Calculated properties

Ti(SeO3)2 (P21/c); DFT-r2SCAN; B: 37.2 GPa
YBiSn2O7 (Imma), n-type carriers; r2SCAN with spin–orbit coupling; thermopower S with 1e+18 carriers/cm³ at 600 K: -550 μV K⁻¹; thermopower S with 1e+19 carriers/cm³ at 600 K: -354 μV K⁻¹; thermopower S with 1e+20 carriers/cm³ at 600 K: -180 μV K⁻¹; thermopower S with 1e+21 carriers/cm³ at 600 K: -74 μV K⁻¹
Zr0.25Y0.75B12 (Fm-3m), random mixed crystal; DFT-r2SCAN; formation energy per atom: -0.3 eV/atom
Li2LaCeF8 (I-4); r2SCAN+U; average volume per atom: 14 Å3/atom
Nb2NiP (P21/m); DFT-r2SCAN; elastic modulus c11: 386 GPa; elastic modulus c12: 155 GPa; elastic modulus c13: 148 GPa; elastic modulus c22: 382 GPa; elastic modulus c23: 163 GPa; elastic modulus c33: 337 GPa
SrLuCuSe3 (Cmcm); DFT-r2SCAN; main component Vzz of the EFG tensor at Sr: 1.93 ×10²¹ V/m²; ηQ(Sr): 0.90; magnitude of CQ(Sr): 14.2 MHz; highest nuclear quadrupole resonance frequency of strontium: 2.21 MHz; main component Vzz of the EFG tensor at Lu: 2.19 ×10²¹ V/m²; ηQ(Lu): 0.56
monoclinic Ni3Sn4(100)/orthorhombic AlGaN2(100) [wurtzite (11-20)] interface, coincidence cell 3; r2SCAN+rVV10; shortest film–substrate distance: 1.89 Å
α-Ga2O3 (R-3c), (01-12) surface plane, outermost layer O, subsurface Ga; DFT-r2SCAN; occupied surface-state energy relative to the VBM: 0.31 eV; energy of the lowest unoccupied surface state below the CBM: 0.19 eV; isotropic part of the surface stress tensor (positive for tension): 0.8 N/m